First-principles data

vdW-DF-C09 run on Al₃Ti₄ (P6/mmm), uniaxial strain ε = +1% along [112̄0] finished: N(E) within ~0.2 eV of E_F = 0.592 states/eV per atom
SCAN+rVV10 run on TeZr₃ (Pm3̄n) finished: N(E) within ~0.2 eV of E_F = 1.194 states/eV per atom